Computed values

| Compound | Space group | System | Theory | Remark | Result |
|---|---|---|---|---|---|
| MgSc2Br6 | C2/m | - | r2SCAN+rVV10 | - | theoretical VBM–CBM gap 0.31 eV |
| monoclinic Zr2Se3 | C2/m | - | r2SCAN | - | C_abs/V of a small sphere in water (400–700 nm) 20 μm²/μm³; C_abs/V of a small sphere in water (700–1350 nm) 13 μm²/μm³ |
| hexagonal AlRuU | P-62m | 99Ru Mössbauer spectroscopy | r2SCAN | - | ⟨δ⟩ relative to Ru metal 0.15 mm/s |
| La6PtN4 | Cmcm | - | r2SCAN | - | per-atom electron population of the occupied N(2p) states 3.9; centre of gravity of the occupied N 2p states with respect to the Fermi energy -2.66 eV |
| TiPd8Sn2 | C2/m | - | r2SCAN | - | average atomic basin volume of titanium from Bader analysis 9.8 Å3; average atomic basin volume of palladium from Bader analysis 16.8 Å3; average atomic basin volume of tin from Bader analysis 15.8 Å3 |
| tetragonal CoTa4Si | I422 | - | LAK | doubtful: it includes the strain energy of another functional's geometry | enthalpy of formation -0.38 eV per atom |
| (100)-oriented orthorhombic Nb8Ge surface | Fmmm | slab thickness = 9.2 Å | HSE06 | - | density of states within about 0.2 eV of the Fermi energy 0.850 states/eV per atom |
| BaPdSi3 | I4mm | - | r2SCAN | - | plasma frequency along the a axis 5.6 eV; ωp (E ∥ c) 3.6 eV |